Computed values

Compound; Space group; Method; Result
B1 BeO; -; HSE06 hybrid DFT; "unit cell volume 46.88 Å³; number of formula units Z 4"
Hf3V11C12; R-3; r2SCAN meta-GGA; "unit cell volume (hexagonal axes) 1629 Å³; number of atoms in the cell 156"
Sr4Ag; I4/m; PET-OMat-S (machine-learned potential); "unit cell volume (10 atoms) 450.9 Å³; volume per atom 45.09 Å³"
Cu2O3; Fdd2; PBEsol+U+D3; "unit cell volume 378.4 Å³; number of atoms in the cell 40"
InGaTe2; P-6m2; r²SCAN+D3(BJ)-ATM; unit cell volume (8 atoms) 267.2 Å³
PbZnS2; R-3m; DFT (PBE); "unit cell volume (hexagonal axes) 257.3 Å³; number of atoms in the cell 12"
Dy5Fe2Rh12C10; Fmmm; DFT (PBE); "unit cell volume 1479 Å³; number of formula units Z 4"
scheelite-type ScVO4; I41/a; r2SCAN meta-GGA; "unit cell volume 249.8 Å³; number of atoms in the cell 24"
Fe3Ta2S8; Pbam; r2SCAN meta-GGA; unit cell volume (26 atoms) 501.8 Å³
orthorhombic GdFeO3; -; r2SCAN meta-GGA; "unit cell volume 229.4 Å³; number of atoms in the cell 20"
Na8CrAs4; Fd-3m; DFT (PBE); "unit cell volume 2609 Å³; number of atoms in the cell 104"
CuTe2I; P21/c; r²SCAN+D4; "unit cell volume 510.6 Å³; number of formula units Z 4; volume per atom 31.91 Å³"
SnGe2; C2/m; HSE06 hybrid DFT; unit cell volume (12 atoms) 320.5 Å³
TaZr2; I4/mmm; r2SCAN meta-GGA; "unit cell volume 131.4 Å³; number of atoms in the cell 6; volume per atom 21.90 Å³"
Y6HfN6F2; R-3m; r²SCAN+rVV10; "unit cell volume (hexagonal axes) 622.8 Å³; number of atoms in the cell 45"
Na2AgInP2; P-4m2; PW91; unit cell volume (6 atoms) 131.2 Å³
Sc2TaPt3; Immm; SOGGA11; "unit cell volume (12 atoms) 222.9 Å³; volume per atom 18.57 Å³"
TiSCl; Pmmn; HSE06+D3; "unit cell volume 120.0 Å³; number of formula units Z 2; volume per atom 20.00 Å³"
Ba3Te2O9; R-3m; r2SCAN meta-GGA; unit cell volume (hexagonal axes, Z = 3) 608.0 Å³
SnGeSi4; P3m1; r2SCAN meta-GGA; unit cell volume (Z = 1) 136.6 Å³
ZrCoSi; P4/nmm; r2SCAN meta-GGA; "unit cell volume 89.39 Å³; number of formula units Z 2; volume per atom 14.90 Å³"
Nb2WMo; Fm-3m; DFT (PBEsol); "unit cell volume 262.1 Å³; number of formula units Z 4; volume per atom 16.38 Å³"
Nb2Al; I4/mmm; r²SCAN+SOC; unit cell volume (Z = 2) 104.5 Å³
Al3BP4; P63mc; r2SCAN meta-GGA; "unit cell volume (16 atoms) 290.4 Å³; volume per atom 18.15 Å³"